DFT results

1. Nb3Ru in Fm-3m: r2SCAN meta-GGA interband ε2 (3 eV) 22, interband ε2 (5 eV) 15
2. Hf4AlGe in P4/mcc: r2SCAN meta-GGA interband ε2 (3 eV) 13, interband ε2 (5 eV) 8.2
3. CaAg6In6 in Immm: r2SCAN meta-GGA interband ε2 (0.5 eV) 97, interband ε2 (0.75 eV) 69, interband ε2 (1 eV) 59, interband ε2 (1.25 eV) 45, interband ε2 (1.5 eV) 36, interband ε2 (2 eV) 21
4. Y3Pd5Ag in P63/mcm: r2SCAN meta-GGA interband ε2 (3 eV) 11, interband ε2 (5 eV) 6.7
5. SrMgAg4Zn2 in R-3m: r2SCAN meta-GGA interband ε2 (0.5 eV) 60, interband ε2 (0.75 eV) 31, interband ε2 (1 eV) 19, interband ε2 (1.25 eV) 19, interband ε2 (1.5 eV) 12, interband ε2 (2 eV) 7.3
6. Sb3Te2S2 in C2/m: r2SCAN+rVV10 interband ε2 (3 eV) 18, interband ε2 (5 eV) 4.3
7. Ba2Au3Zn4Bi in P-4m2: r2SCAN meta-GGA interband ε2 (3 eV) 10, interband ε2 (5 eV) 6.0
8. K3Pd3P2 in R-3m: r2SCAN meta-GGA interband ε2 (0.5 eV) 26, interband ε2 (0.75 eV) 20, interband ε2 (1 eV) 12, interband ε2 (1.25 eV) 9.8, interband ε2 (1.5 eV) 8.8, interband ε2 (2 eV) 3.9
9. Ca2Ir3PdSi4 in P-4m2: r2SCAN meta-GGA interband ε2 (3 eV) 8.7, interband ε2 (5 eV) 5.4
10. Tm4B3C4 in P-1: r2SCAN meta-GGA interband ε2 (0.5 eV) 14, interband ε2 (0.75 eV) 9.0, interband ε2 (1 eV) 7.0, interband ε2 (1.25 eV) 6.3, interband ε2 (1.5 eV) 6.9, interband ε2 (2 eV) 7.8
11. Zr2Co3Pt in R-3m: r2SCAN meta-GGA interband ε2 (0.5 eV) 59, interband ε2 (0.75 eV) 57, interband ε2 (1 eV) 48, interband ε2 (1.25 eV) 43, interband ε2 (1.5 eV) 41, interband ε2 (2 eV) 27
12. Ca7Bi3N2 in Cmmm: r2SCAN+rVV10 interband ε2 (3 eV) 9.3, interband ε2 (5 eV) 9.2
13. SrAgAu10 in Pmmm: r2SCAN meta-GGA interband ε2 (0.5 eV) 99, interband ε2 (0.75 eV) 34, interband ε2 (1 eV) 16, interband ε2 (1.25 eV) 11, interband ε2 (1.5 eV) 11, interband ε2 (2 eV) 13
14. La2Au2SnGe in P3m1: r2SCAN meta-GGA interband ε2 (0.5 eV) 4.6, interband ε2 (0.75 eV) 9.5, interband ε2 (1 eV) 16, interband ε2 (1.25 eV) 43, interband ε2 (1.5 eV) 50, interband ε2 (2 eV) 17
15. YSc2RhPd2Sn3 in Amm2: r2SCAN meta-GGA interband ε2 (0.5 eV) 3.1, interband ε2 (0.75 eV) 3.9, interband ε2 (1 eV) 12, interband ε2 (1.25 eV) 27, interband ε2 (1.5 eV) 22, interband ε2 (2 eV) 24
16. BaCaMg in P4/nmm: r2SCAN meta-GGA interband ε2 (0.5 eV) 62, interband ε2 (0.75 eV) 45, interband ε2 (1 eV) 26, interband ε2 (1.25 eV) 18, interband ε2 (1.5 eV) 12, interband ε2 (2 eV) 6.7
17. Sr3Cu4Au2 in C2/m: r2SCAN meta-GGA interband ε2 (3 eV) 8.0, interband ε2 (5 eV) 3.2
18. BaRhIrAs2 in I-4m2: r2SCAN meta-GGA interband ε2 (0.5 eV) 11, interband ε2 (0.75 eV) 14, interband ε2 (1 eV) 15, interband ε2 (1.25 eV) 17, interband ε2 (1.5 eV) 13, interband ε2 (2 eV) 11
19. Hf2AgZn6 in P6/mmm: r2SCAN meta-GGA interband ε2 (0.5 eV) 60, interband ε2 (0.75 eV) 45, interband ε2 (1 eV) 29, interband ε2 (1.25 eV) 20, interband ε2 (1.5 eV) 19, interband ε2 (2 eV) 20
20. Ca4In3Ge in Pmm2: r2SCAN meta-GGA interband ε2 (3 eV) 9.7, interband ε2 (5 eV) 5.9
21. LaNi4Au in F-43m: r2SCAN meta-GGA interband ε2 (0.5 eV) 52, interband ε2 (0.75 eV) 42, interband ε2 (1 eV) 34, interband ε2 (1.25 eV) 43, interband ε2 (1.5 eV) 37, interband ε2 (2 eV) 25
22. Ba2Pd in P63mc: r2SCAN+rVV10 interband ε2 (0.5 eV) 36, interband ε2 (0.75 eV) 25, interband ε2 (1 eV) 23, interband ε2 (1.25 eV) 17, interband ε2 (1.5 eV) 10, interband ε2 (2 eV) 10
23. MgHfPtCu in F-43m: r2SCAN meta-GGA interband ε2 (3 eV) 9.3, interband ε2 (5 eV) 10
24. AgSn2GeAs4 in I-42m: r2SCAN+rVV10 interband ε2 (0.5 eV) 10, interband ε2 (0.75 eV) 11, interband ε2 (1 eV) 3.6, interband ε2 (1.25 eV) 1.5, interband ε2 (1.5 eV) 3.7, interband ε2 (2 eV) 11